Computed values

Calculations on monoclinic SnSi2O6 (space group C2, no. 5) with PET-OMat-S (machine-learned potential) yield a cell volume V of 267.9 Å³ and a number of formula units Z of 2.